crystal & symmetry & system & lab value & theory & remark & result \\
\hline
TiCs2I2Br4 & I4/mmm & - & - & r2SCAN+rVV10 & - & E_hull 6 meV/atom; cohesive energy per atom 3.31 eV/atom; mass density 4.52 g/cc; formation energy E_f calculated with spin–orbit coupling (SOC) -1.608 eV/atom \\
P-4m2 InGaP2(100) [zincblende (110)]/P-4m2 Ga2AsP(112) [zincblende (110)] interface, fit 4 & - & - & - & r2SCAN+rVV10 with HSE06 band edges & not checked against measurements & VBO (InGaP2 − Ga2AsP) -0.18 eV; CBO (InGaP2 − Ga2AsP) -0.16 eV \\
Al2Ba5As6 & Pbam & - & - & r2SCAN+rVV10 & - & occupied As 4p band centre relative to the VBM -1.90 eV \\
Cu4BaSi2 & Cmmm & - & - & r2SCAN & - & free-carrier plasma frequency 5.27 eV; √⟨v_F²⟩ 6.99 ×10⁵ m/s; product of electrical resistivity ρ and carrier mean free path λ 13.0 ×10⁻¹⁶ Ω m²; minimum plasma frequency 4.77 eV; largest principal plasma frequency 5.74 eV; resistivity–mean free path product along the best axis 10.8 ×10⁻¹⁶ Ω m² \\
MgxCu1−xO (x = 0.75) & Fm-3m & chemically disordered alloy & - & r2SCAN & - & mean nearest-neighbour Mg–O distance 2.10 Å; mean nearest-neighbour Cu–O distance 2.12 Å \\
Mg2Ba3As4 & C2/m & at 300 K & - & r2SCAN+rVV10 & - & κ_lat (a axis) 2.0 W/m·K; κ_lat (b axis) 3.2 W/m·K; lattice thermal conductivity κl in the c direction 1.8 W/m·K \\
Zn2CrV3O8 & R-3 & at 300 K & - & r2SCAN+U & - & 3rd-order/2nd-order force ratio in percent for thermal displacements with classical statistics 16; percentage of the inverse lifetime of heat-carrying phonons due to four-phonon collisions 4; tunnelling contribution as a percentage of thermal conductivity 1 \\
VMnFeSn & F-43m & - & - & PBEsol & - & E_form -0.10 eV/atom \\
AlCuNiIr & Pmmm & - & - & r2SCAN & - & mass density 11.46 g/cc; ⟨dNN⟩ 2.548 Å; lattice parameter b 3.756 Å; c lattice constant 3.824 Å; mean bond length between the Ir site and its 12 nearest neighbours 2.600 Å \\
IrRuCaC2 & I-4m2 & - & - & r2SCAN & - & reflectance at 450 nm 33 %; reflectance at 550 nm 39 %; reflectance at 633 nm 39 %; reflectance at 650 nm 38 % \\
InAg2Gd & Fm-3m & +6.75% shear strain between [110] and [001] & - & WC & - & net magnetic moment μ 1.78 μB/atom \\
beta1-InMg3 & - & - & - & r2SCAN & - & C_abs/V of a small sphere in water (400–700 nm) 6.3 μm²/μm³; C_abs/V of a small sphere in water (700–1350 nm) 1.8 μm²/μm³ \\
Ni3Sn-type Al3La & - & - & a = 6.667, c = 4.616 Å (hexagonal, precipitate in Ti alloy) & HSEsol & - & lattice constant a 6.570 Å; c lattice constant 4.662 Å \\
wolframite-type TaGaO4 & - & -1% uniaxial strain along [100] & - & r2SCAN+D3(BJ) & - & theoretical minimum vertical band gap 4.273 eV \\
C5H12ClN3O2 & P2_1 & - & - & r2SCAN+rVV10 & - & ΔE(VB1–VB2) 0.00 eV \\
amorphous 41.9In2O3–35.3HfO2–17.6ZnO–5.1Ga2O3 (mol%) & - & - & - & r2SCAN+rVV10 & a learned potential made the glass; this method failed its lab check; its conductivities tend to be low & Allen-Feldman thermal conductivity at 100 K 0.440 W/m·K; Allen-Feldman thermal conductivity at 150 K 0.587 W/m·K; Allen-Feldman thermal conductivity at 200 K 0.691 W/m·K; Allen-Feldman thermal conductivity at 250 K 0.763 W/m·K; Allen-Feldman thermal conductivity at 400 K 0.874 W/m·K; Allen-Feldman thermal conductivity at 500 K 0.906 W/m·K \\
Ru19Sm5P12 & P-62m & - & - & r2SCAN & - & shear modulus G 96.5 GPa; elastic modulus (E) 252 GPa; lateral contraction ratio ν 0.31; mass density 9.37 g/cc; modulus of hydrostatic compression 219 GPa; Ranganathan–Ostoja-Starzewski anisotropy index 0.27 \\
RuZnBa2O6 & Fm-3m & - & - & r2SCAN & - & magnetisation μ0M 0.18 T; spin polarization P at the Fermi energy 100 % \\
MoErB3 & P2_1/m & - & - & r2SCAN & - & bulk elastic modulus 210 GPa \\
Ti2CoTe5 & C2/m & - & - & r2SCAN+rVV10 & - & V/N 25.7 Å³/atom \\
CuIrMg4Ge2 & P-6m2 & - & - & HSE06 & - & V/N 17.3 Å³/atom \\
TlNiO3 & Pnma & - & - & HSE06 & - & theoretical band-gap energy 0.00 eV \\
AuO2F4 & P-1 & - & - & HSE06 & - & theoretical min. direct gap 1.30 eV \\
ReRbCl6 & R-3 & - & - & r2SCAN+rVV10 & - & net magnetic moment μ 0.25 μB/atom \\